triclinic C16H14BrNO2S2 [P-1, No. 2]
functional: r2SCAN+rVV10
electron effective mass at 9° from the a axis: 2.9 m_e
effective mass of electrons (11° from the normal to the a–c plane): 25 m_e

monoclinic Cl6 Cu1 K1 Mn1 [C2, No. 5]
functional: r2SCAN+U+rVV10
me*[010]: 4.0 m_e
electron mass 16° off the [101] direction: 6.2 m_e
electron mass 16° off the [10−1] direction: 22 m_e

tetragonal Ce1 Cu2 La1 O2 Te2 [P4mm, No. 99]
functional: DFT-r2SCAN
in-plane electron effective mass m*ab: 35 m_e
electron effective mass along c: 5.3 m_e

monoclinic ordered Mg0.5Cd0.5S [C2/m, No. 12]
functional: DFT-r2SCAN
me*[010]: 0.26 m_e
electron effective mass along c: 0.33 m_e
electron effective mass m* parallel to the reciprocal axis a*: 0.63 m_e